{"formula": "Ti4VGa5", "sg": "P4/mmm", "xc": "PBEsol+DMFT", "electronic heat capacity coefficient γ [mJ/(mol K²)]": 21.45}
{"formula": "AgNi5Se", "sg": "#123", "case": "with the lattice vectors of Pd5AgSe", "xc": "PBEsol+DMFT", "electronic heat capacity coefficient γ [mJ/(mol K²)]": 142.17}
{"formula": "Ruddlesden–Popper V2Sr3O7", "sg": "#139", "case": "at 3 GPa", "xc": "PBEsol+DMFT", "electronic heat capacity coefficient γ [mJ/(mol K²)]": 17.57}
{"formula": "MnMoAs", "sg": "#215", "xc": "PBEsol+DMFT", "electronic heat capacity coefficient γ [mJ/(mol K²)]": 2.463}